Calculated properties

Compound & Space group & Case & Theory & Result \\
\hline
AlF$_{3}$(01$\bar{1}$2) [R$\bar{3}$c] grown on Lu$_{2}$Ti$_{2}$O$_{7}$(100) [Fd$\bar{3}$m] & - & - & r2SCAN+rVV10 & work of separation per unit area 1.49 J m⁻²; minimum interfacial distance 1.76 Å; dipole-induced potential shift at the interface 1.57 eV \\
Ba$_{2}$ZrSnO$_{6}$ & Fm$\bar{3}$m & n-type carriers & r2SCAN + spin-orbit coupling & maximum power factor divided by relaxation time at 600 K with a Seebeck coefficient magnitude of at least 100 μV/K 27 ×10¹⁰ W/(m K² s) \\